r²SCAN predicts that Ti5Sn2 (C2/m) has a density of states at the Fermi level with spin-orbit coupling of 0.73 per eV per atom.
r²SCAN+rVV10 predicts that La₆Sb₂Zn (No. 189) has a density of states at the Fermi level with spin-orbit coupling of 0.60 per eV per atom.
r²SCAN gives Ag₂Se₄SnY (No. 10) a density of states at the Fermi level with spin-orbit coupling of 0.16 per eV per atom.
r²SCAN gives Ga₂TaZn (No. 119) a density of states at the Fermi level with spin-orbit coupling of 0.26 per eV per atom.
r²SCAN gives Mg₂Pd₅Sn (No. 55) a density of states at the Fermi level with spin-orbit coupling of 0.20 per eV per atom.
r²SCAN predicts that HfMgZn₂ (No. 123) has a density of states at the Fermi level with spin-orbit coupling of 0.45 per eV per atom and a cohesive energy with SOC of 2.83 eV atom⁻¹.
r²SCAN predicts that O₉PtV₃ (No. 15) has a density of states at the Fermi level with spin-orbit coupling of 0.17 per eV per atom and a cohesive energy with SOC of 5.50 eV atom⁻¹.
r²SCAN gives La5Ru2Sb (I4/mcm) a density of states at the Fermi level with spin-orbit coupling of 0.89 per eV per atom.
r²SCAN gives Au₃HfMg₂ (No. 123) a density of states at the Fermi level with spin-orbit coupling of 0.42 per eV per atom.
r²SCAN predicts that AuSSn₂ (No. 166) has a density of states at the Fermi level with spin-orbit coupling of 0.38 per eV per atom.
r²SCAN gives CaCu5-type Ir₅Nd a density of states at the Fermi level with spin-orbit coupling of 1.07 per eV per atom.
r²SCAN predicts that Au₄Ga₃GeY₂ (No. 115) has a density of states at the Fermi level with spin-orbit coupling of 0.38 per eV per atom.
r²SCAN+rVV10 gives Sb₅TeY₆ (No. 12) a density of states at the Fermi level with spin-orbit coupling of 0.19 per eV per atom.
r²SCAN predicts that AgAu₆In₂ (No. 136) has a density of states at the Fermi level with spin-orbit coupling of 0.24 per eV per atom.
r²SCAN predicts that Au₃Ti₂Zn (No. 164) has a density of states at the Fermi level with spin-orbit coupling of 0.57 per eV per atom.
r²SCAN predicts that MoTa₅ (No. 10) has a density of states at the Fermi level with spin-orbit coupling of 1.03 per eV per atom.
r²SCAN gives ScIr2Zn (P4/mmm) a density of states at the Fermi level with spin-orbit coupling of 0.63 per eV per atom and a cohesive energy with SOC of 5.22 eV atom⁻¹.
r²SCAN predicts that AuCaGeLa (No. 216) has a density of states at the Fermi level with spin-orbit coupling of 0.12 per eV per atom.
r²SCAN+rVV10 predicts that Cu2PtF6 (C2/c) has a density of states at the Fermi level with spin-orbit coupling of 0.37 per eV per atom and a cohesive energy with SOC of 3.71 eV atom⁻¹.
r²SCAN+rVV10 gives AuBa₂P₃ (No. 69) a density of states at the Fermi level with spin-orbit coupling of 0.34 per eV per atom.
r²SCAN predicts that Al₄W₃ (No. 139) has a density of states at the Fermi level with spin-orbit coupling of 0.60 per eV per atom and a cohesive energy with SOC of 5.35 eV atom⁻¹.
r²SCAN+rVV10 predicts that LaTe₄Y₃ (No. 65) has a density of states at the Fermi level with spin-orbit coupling of 0.58 per eV per atom.
r²SCAN gives Rh₅Sn₇ (No. 107) a density of states at the Fermi level with spin-orbit coupling of 0.36 per eV per atom.
r²SCAN predicts that LaPt₂SiZn (No. 129) has a density of states at the Fermi level with spin-orbit coupling of 0.67 per eV per atom and a cohesive energy with SOC of 5.09 eV atom⁻¹.